Calculated properties

1. YNi5Si2 [Immm]: r²SCAN unit-cell volume (Z = 2) 209.4 Å³, volume per atom 13.09 Å³
2. Cs3TlPoS [P-1]: optB86b-vdW unit cell volume (12 atoms) 515.2 Å³